Simulation summary

Calculations on IrFe5Ti6 (Immm, No. 71) with r2SCAN with spin–orbit coupling yield a magnetic anisotropy constant of 0.42 MJ/m³, a magnetic anisotropy energy of 0.085 meV per magnetic atom and a spin magnetisation of 0.09 T.